HSE06 run on Mn3FeC4 in Pmm2 (remark: doubtful: the cell isn't fully relaxed) finished: volume of the conventional unit cell = 86.35 Å³, number of formula units Z = 1
MACE-MPA-0 (machine-learned potential) run on ZrBi2Sb in Cmc21 finished: volume of the conventional unit cell = 430.8 Å³, number of formula units Z = 4
r²SCAN run on ZnScZr2N2 in P63/mmc finished: volume of the conventional unit cell = 175.4 Å³, number of atoms in the cell = 12, volume per atom = 14.62 Å³
HSE06 run on BaTa2O6 in P-31m finished: volume of the conventional unit cell = 140.9 Å³, number of atoms in the cell = 9
PBEsol run on Ti2In in P63/mmc finished: volume of the conventional unit cell = 107.3 Å³, number of formula units Z = 2
r²SCAN run on UVSe3 in Pnma finished: volume of the conventional unit cell (20 atoms) = 452.6 Å³
rev-vdW-DF2 run on LiCa3F6 in R-3m finished: volume of the conventional unit cell (hexagonal axes, Z = 3) = 450.6 Å³, volume per atom = 15.02 Å³
r²SCAN run on V2MoMn in Fm-3m finished: volume of the conventional unit cell = 218.7 Å³, number of formula units Z = 4
HSE06 run on ScBiO4 in C2/c finished: volume of the conventional unit cell (24 atoms) = 286.8 Å³
r²SCAN run on Ag3TeSe in R32 finished: volume of the conventional unit cell (hexagonal axes, Z = 6) = 708.3 Å³, volume per atom = 23.61 Å³
PBEsol run on Mg3Zn2Se5 in I-4m2 finished: volume of the conventional unit cell (20 atoms) = 491.3 Å³, volume per atom = 24.57 Å³
r²SCAN run on LaPd2O6 in P-31m finished: volume of the conventional unit cell (Z = 1) = 120.4 Å³